Simulation summary

Within HSE, triclinic K3As4OBr2Cl4F7 [P1] is found to have a magnetic moment of 0.00 μB per formula unit. Within HSE, monoclinic FeCo3Si2 [C2/m] (remark: doubtful; another spin order may be lower) is found to have a total magnetic moment per formula unit of 7.00 μB. Within r²SCAN, rhombohedral Sc4Ru5In [R-3m] is found to have a total spin moment of 0.00 μB per formula unit. cubic Rb2MoHgF6 [Fm-3m] was studied in GGA-PBEsol (remark: another spin order may be lower), where its magnetic moment equals 2.0 μB/formula unit. rhombohedral KLaSe2 [R-3m] was studied in r2SCAN+rVV10, where its magnetic moment equals 0.00 μB per formula unit. Within r2SCANh, monoclinic Ag2(BF4)F2 [Pm] is found to have a net moment of 0.00 μB/formula unit. Within r²SCAN, tetragonal calcium pernitride (CaN2) [I4/mmm] is found to have a magnetic moment of 0.00 μB/formula unit. monoclinic La2Mn2C2N [C2/m] was studied in r²SCAN, where its total magnetic moment per formula unit equals 0.00 μB. tetragonal Pt5PbGe [I4mm] was studied in r²SCAN, where its total spin moment equals 0.00 μB per formula unit. tetragonal RbGe4Nb16Te16 [P4/m] was studied in r2SCAN+rVV10, where its net magnetic moment equals 0.00 μB/formula unit. triclinic Cs2Ni(NO3)4 [P-1] was studied in r2SCAN+rVV10 (remark: the magnetic order is undecided), where its total spin moment equals 2.00 μB/formula unit. Within GGA-PBEsol, tetragonal ZrTaTi2V2Ru2 [P-4m2] is found to have a total magnetic moment of 0.00 μB per formula unit.